{"compound": "tetragonal BiOCl(001)/hexagonal WS2(0001) junction", "method": "r2SCAN+rVV10 with HSE06 band edges", "ΔEv (BiOCl relative to WS2) [eV]": -2.81}
{"compound": "trigonal CaZn2P2(0001)/cubic CsPbF3(100) junction", "method": "r2SCAN+rVV10 with HSE06 band edges", "ΔEv (CaZn2P2 relative to CsPbF3) [eV]": 1.80, "ΔEc (CaZn2P2 relative to CsPbF3) [eV]": 0.535}
{"compound": "monoclinic ZrO2(11-1)/orthorhombic CaBr2(100) junction", "method": "r2SCAN+rVV10 with HSE06 band edges", "ΔEv (ZrO2 relative to CaBr2) [eV]": -1.05, "ΔEc (ZrO2 relative to CaBr2) [eV]": -1.73}
{"compound": "cubic PbTe(100)/tetragonal Si3Ge(112) [diamond structure (110)] junction, fit 2", "method": "r2SCAN+rVV10 with HSE06 band edges", "ΔEv (PbTe relative to Si3Ge) [eV]": -0.351, "ΔEc (PbTe relative to Si3Ge) [eV]": -0.791}
{"compound": "I4/mcm TlSe(110) on Pmmm KAuO2(011)", "method": "r2SCAN+rVV10 with HSE06 band edges", "ΔEv (TlSe relative to KAuO2) [eV]": 1.71, "ΔEc (TlSe relative to KAuO2) [eV]": -0.66}
{"compound": "orthorhombic LaAsTe(001)/cubic MgAl2O4(100) junction", "method": "r2SCAN+rVV10 with HSE06 band edges", "ΔEv (LaAsTe relative to MgAl2O4) [eV]": 4.83, "ΔEc (LaAsTe relative to MgAl2O4) [eV]": -1.98}
{"compound": "Pm-3m LaAlO3(110) on Pnma Sb2S3(101)", "method": "r2SCAN+rVV10 with HSE06 band edges", "ΔEv (LaAlO3 relative to Sb2S3) [eV]": -1.66, "ΔEc (LaAlO3 relative to Sb2S3) [eV]": 1.42}
{"compound": "F-43m ZrCoBi(110) on Fm-3m KF(100)", "method": "r2SCAN+rVV10 with HSE06 band edges", "ΔEv (ZrCoBi relative to KF) [eV]": 6.80, "ΔEc (ZrCoBi relative to KF) [eV]": -0.308}
{"compound": "Pnna BiNbO4(010) on R-3c Al6Ge5(10-11)", "method": "r2SCAN+rVV10 with HSE06 band edges", "ΔEv (BiNbO4 relative to Al6Ge5) [eV]": -2.93}
{"compound": "Fm-3m Cs2PbCl6(111) on Fm-3m CeO2(111)", "method": "r2SCAN+rVV10 with HSE06 band edges", "ΔEv (Cs2PbCl6 relative to CeO2) [eV]": -1.30, "ΔEc (Cs2PbCl6 relative to CeO2) [eV]": -2.36}
{"compound": "hexagonal BaAgSb(10-10)/rhombohedral AgInO2(01-12) junction", "method": "r2SCAN+rVV10 with HSE06 band edges", "ΔEv (BaAgSb relative to AgInO2) [eV]": 2.25, "ΔEc (BaAgSb relative to AgInO2) [eV]": 0.984}
{"compound": "monoclinic Te2O5(001)/orthorhombic Te2SO7(110) junction", "method": "r2SCAN+rVV10 with HSE06 band edges", "ΔEv (Te2O5 relative to Te2SO7) [eV]": -0.466, "ΔEc (Te2O5 relative to Te2SO7) [eV]": -1.96}
{"compound": "R-3 CrBr3(0001) on P63/mmc WS2(0001)", "method": "r2SCAN+rVV10 with HSE06 band edges", "ΔEv (CrBr3 relative to WS2) [eV]": -2.03, "ΔEc (CrBr3 relative to WS2) [eV]": -0.53}
{"compound": "cubic AlP(100)/cubic ZnS(100) junction, fit 2", "method": "DFT-HSE06", "ΔEv (AlP relative to ZnS) [eV]": 0.32}
{"compound": "Pnma P2O5(100) on R-3c Al2O3(01-12)", "method": "r2SCAN+rVV10 with HSE06 band edges", "ΔEv (P2O5 relative to Al2O3) [eV]": -3.42, "ΔEc (P2O5 relative to Al2O3) [eV]": -4.01}
{"compound": "cubic InSb(110)/monoclinic TiS3(10-1) junction", "method": "r2SCAN+rVV10 with HSE06 band edges", "ΔEv (InSb relative to TiS3) [eV]": 0.518}
{"compound": "orthorhombic Zn2SnO4(010) [spinel (110)]/cubic InAs(110) junction", "method": "r2SCAN+rVV10 with HSE06 band edges", "ΔEv (Zn2SnO4 relative to InAs) [eV]": -2.00, "ΔEc (Zn2SnO4 relative to InAs) [eV]": 0.52}
{"compound": "cubic RbH(100)/monoclinic Sb2AsS2(20-1) junction", "method": "r2SCAN+rVV10 with HSE06 band edges", "ΔEv (RbH relative to Sb2AsS2) [eV]": -0.888, "ΔEc (RbH relative to Sb2AsS2) [eV]": 2.41}
{"compound": "triclinic HfZrO4(110) [baddeleyite (110)]/rhombohedral Ba3W2O9(11-20) junction", "method": "r2SCAN+rVV10 with HSE06 band edges", "ΔEv (HfZrO4 relative to Ba3W2O9) [eV]": 0.195, "ΔEc (HfZrO4 relative to Ba3W2O9) [eV]": 0.640}
{"compound": "R-3m GaGeTe(0001) on P63/mmc MoTe2(0001)", "method": "r2SCAN+rVV10 with HSE06 band edges", "ΔEv (GaGeTe relative to MoTe2) [eV]": 0.44, "ΔEc (GaGeTe relative to MoTe2) [eV]": 0.04}
{"compound": "cubic Si(111)/hexagonal InGaO3(0001) junction", "method": "r2SCAN+rVV10 with HSE06 band edges", "ΔEv (Si relative to InGaO3) [eV]": 2.95, "ΔEc (Si relative to InGaO3) [eV]": 0.766}
{"compound": "orthorhombic Sr3GeO(100)/cubic GaAs(110) junction", "method": "r2SCAN+rVV10 with HSE06 band edges", "ΔEv (Sr3GeO relative to GaAs) [eV]": 0.78, "ΔEc (Sr3GeO relative to GaAs) [eV]": 0.13}
{"compound": "orthorhombic SrV2O6(001)/trigonal GeO2(10-11) junction", "method": "r2SCAN+rVV10 with HSE06 band edges", "ΔEv (SrV2O6 relative to GeO2) [eV]": 0.876, "ΔEc (SrV2O6 relative to GeO2) [eV]": -0.351}
{"compound": "tetragonal MgF2(100)/monoclinic Ga2O3(100) junction", "method": "r2SCAN+rVV10 with HSE06 band edges", "ΔEv (MgF2 relative to Ga2O3) [eV]": -2.49, "ΔEc (MgF2 relative to Ga2O3) [eV]": 2.98}